Simulation summary

Compound & Space group & System & Method & Difference in total cell magnetic moment (with minus without one interstitial H atom) [Bohr magnetons] \\
\hline
LaMg$_4$Ge$_2$ & P4$_2$/mnm & $\mathrm{H_{i}}$ & DFT-r2SCAN & 0.00 \\